First-principles data

compound; space group; case; functional; magnetization M [μB/atom]
beta-NiMn; -; +1% biaxial strain in the (001) plane; LDA; 2.09
Ba5Zr2Ti2WN10; P4, #75; -; r2SCAN+rVV10; 0.00